Compound; Symmetry; Case; Theory; Share of the heat-carrying phonons' scattering that is by four-phonon collisions at 300 K by the Boltzmann equation in PBEsol [%]; Free path beyond which half of the heat is carried at 300 K by the Boltzmann equation in PBEsol [nm]
SrTh2N2F4; #139; temperature: 300; PBEsol; 8; 17.2